Calculated properties

Compound; Space group; System; lab value; Theory; Remark; Result
Pu2P3N7; P2_12_12; -; -; r²SCAN; -; computed electronic band gap 0.7 eV
Y2Au/AlGaN2(10-10) metal-semiconductor junction; -; -; -; r2SCAN with HSE06 band edges; this method failed its lab check; "Schottky barrier height for electrons 1.85 eV; Schottky barrier height for holes 2.33 eV"
Ta3Nb4Pd; Pmmm; -; -; r²SCAN; -; "hyperbolic spectral bandwidth Δ(ħω) 0.00 eV; mean imaginary dielectric constant ε₂ due to interband transitions at wavelengths of 800 to 2500 nm 65"
Sc8TiN6; R-3; -; -; r2SCAN, with independent particles; -; "thin-film extinction coefficient (k) at λ = 365 nm 0.90; film refractive index at 365 nm 1.93"
BiSb3S2Se2Te2; Pm; -; -; HSE06+D3; -; "mass density 6.102 g/cc; mean nearest-neighbour distance 2.784 angstrom; unit cell dimension a 7.058 angstrom; lattice parameter b 4.081 angstrom; c-axis length 10.14 angstrom; lattice angle β of the conventional cell 101.6 deg"
Ti3CrIr2; P4/mmm; -; -; r²SCAN; -; "m(Cr) 1.04 μB; m(Ir) -0.04 μB"
Y5Zn2Sb; I4/mcm; -; -; r²SCAN; -; "elastic constant C11 111 GPa; elastic constant C12 29.7 GPa; elastic constant C13 45.1 GPa; elastic constant C33 85.6 GPa; elastic constant C44 46.4 GPa; elastic constant C66 28.8 GPa"
PuPO4; P2_1/c; -; -; r²SCAN; -; "E(VB) − E(VB−1) in the spin channel of the valence-band maximum 0.00 eV; energy separation between the spin-up and spin-down valence-band maxima 2.96 eV"
Zr4AlPN2; P-6m2; -; -; r²SCAN; -; "4d orbital population per Zr atom (occupied states) 2.8; band center ε_4d − EF of occupied Zr states -3.15 eV; 3p orbital population per Al atom (occupied states) 2.2; band center ε_3p − EF of occupied Al states -2.42 eV; 3p orbital population per P atom (occupied states) 3.8; band center ε_3p − EF of occupied P states -3.63 eV"
CaMg3Pd2; P6/mmm; -; -; r²SCAN; metallic, and in good metals electrons carry most of the heat; "bulk/shear modulus ratio 1.99; longitudinal wave velocity 4.82 km s⁻¹; transverse sound velocity 2.65 km s⁻¹; average elastic wave velocity vm 2.95 km s⁻¹; TD 319 K; theoretical minimum κL 0.74 W m-1 K-1"
NaFeInF6; P4_2nm; -; -; r2SCAN+U; -; mean Fe spin magnetic moment including the spin polarization it induces 4 μB
Cr2Zr2GeO12; Pbcn; point defect Cu_i; -; r²SCAN; -; "binding energy Eb of one inserted Cu atom -0.03 eV; relaxation volume Ω_rel of an interstitial copper atom -4.5 Å³; net cell magnetic moment change ΔM for one added Cu atom 1 μB"
Zr2NiPt; Amm2; -; -; r²SCAN; -; "principal EFG component Vzz at the Ni site 4.15 ×10²¹ V/m²; η of the EFG at Ni 0.94; Ni quadrupolar coupling constant CQ (absolute value) 16.2 MHz; highest NQR transition frequency for Ni 9.24 MHz"
ordered Mg2Ge0.5Si0.5; P4/mmm; calculated at 300 K; -; r²SCAN; -; "cubic force at classical thermal amplitudes (% of harmonic) 19; 4ph percentage of the scattering rate of heat-carrying modes 7; off-diagonal contribution to lattice thermal conductivity in percent 3"
AgScMnCl6; P312; -; -; r²SCAN; -; minimum optical phonon frequency ω_min at the Γ point (imaginary modes negative) 43.65 cm^-1
Ti4Cu2O; Fd-3m; (1 1 0) surface plane, terminated by a half-occupied layer of Cu over 2 Ti; -; r²SCAN; -; work function φ 3.7 eV
BiOI on PbI2; -; -; -; HSE06 with r2SCAN's spin-orbit shift; -; "computed bandgap of PbI2 2.54 eV; computed bandgap of BiOI 2.01 eV"
Sc5Rh2In4; Pbam; -; -; r²SCAN; -; B0 88 GPa
BaMg1.5Ag0.5Ge2; I4/mmm; random alloy; -; r²SCAN; -; ΔEf -0.5 eV/atom
TaRhGe; F-43m; -; -; r²SCAN; -; splitting of the top two valence bands 0.00 eV
SnZrO3; P4mm; -0.5% uniaxial strain parallel to [110]; -; DFT-LDA; -; computed minimum vertical band gap 2.118 eV
TbMnO4; I4_1/amd; -; -; r2SCAN+U shifted to the HSE06 gap; -; "ordinary refractive index at 589 nm 2.09; index of refraction for c-polarized light (589 nm) 2.33"
Ti2VAl3; Cmmm; -; -; r²SCAN; -; "elastic constant C11 157 GPa; elastic constant C12 103 GPa; elastic constant C13 72.6 GPa; elastic constant C22 156 GPa; elastic constant C23 79.4 GPa; elastic constant C33 197 GPa"
C13H14Br2Ti; C2/c; -; -; r2SCAN+rVV10; -; "DOS effective mass md* of the conduction band 11 m_e; conduction band effective density of states Nc at 300 K 9.4e+20 per cm³; energy separation to the next conduction band 0.00 eV; effective mass of a hole (m*h) 4.3 m_e; valence band DOS mass 4.8 m_e; effective density of states in the valence band at 300 K 2.7e+20 per cm³"
RbPu4O12; P-1; -; -; r2SCAN+U; -; computed band gap in the presence of spin-orbit coupling 0.87 eV
PdIn; P2_13; -; PdIn (B2, Pm-3m): band gap 0 eV (a metal, no gap); GGA-PBEsol; -; computed electronic band gap 0.0 eV
CaLa2Pd4Sb3; P-4m2; -; -; r²SCAN; -; "La quadrupolar coupling constant CQ (absolute value) 32.4 MHz; highest NQR transition frequency for La 6.90 MHz"
LiVCl4; P-1; -; -; r2SCAN+U+rVV10; -; "vibrational free energy at 50 K 39 meV per atom; vibrational free energy at 100 K 36 meV per atom; vibrational free energy at 200 K 21 meV per atom; vibrational free energy at 298 K -4 meV per atom; vibrational free energy at 600 K -123 meV per atom; vibrational free energy at 1000 K -340 meV per atom"
HgMnTe2; P3m1; -; -; PET-OMat-S (machine-learned potential); not the ground state; B0 35 GPa
Cd3BeTe4; R3m; -; -; HSE; -; "mass density 5.544 g/cc; mean nearest-neighbour distance 2.690 angstrom; unit cell dimension a 4.473 angstrom; c-axis length 44.43 angstrom; mean distance d_avg of the 4 nearest atoms from the Be site 2.607 angstrom"
TlCaFeBr5; C2/c; -; -; r2SCAN+U+rVV10; -; "E_hull 63 meV per atom; mass density 4.38 g/cc; DFT+SOC formation energy -1.341 eV/atom"
Ti3FeCo2; P4/mmm; -; -; r²SCAN; -; "average Bader volume of Ti 9.9 Å³; average Bader volume of Fe 16.6 Å³; average Bader volume of Co 16.8 Å³"